Simulation summary

Calculations on CdSb-type ZnAs with phonons at Γ and the response to a field (r2SCAN+rVV10) yield a static dielectric constant ε_s (AMSET input) of 22.6 and an effective polar-optical-phonon (POP) energy of 20 meV.
Calculations on monoclinic Ca3AuSb (P2_1/m, no. 11) with r2SCAN+rVV10 yield a number of electrons in occupied 5d states per Au atom of 9.8, an occupied Au 5d band center relative to the Fermi level of -4.93 eV, a number of electrons in occupied 5s states per Sb atom of 1.8, an occupied Sb 5s band center relative to the Fermi level of -9.52 eV, a number of electrons in occupied 5p states per Sb atom of 4.9 and an occupied Sb 5p band center relative to the Fermi level of -2.65 eV.
With r²SCAN, we obtain for WMo6Cr (P4/mmm) a μ_0M_s of 0.037 T and a spin polarization at E_F of -14 %.
Calculations on Mg on Te's site in MgTe2O5 (Pbcn) with r2SCAN with HSE06 band edges (remark: further charges may be stable) yield a number of unpaired electrons in the -1 charge state of 1 and a number of unpaired electrons in the -2 charge state of 0.00.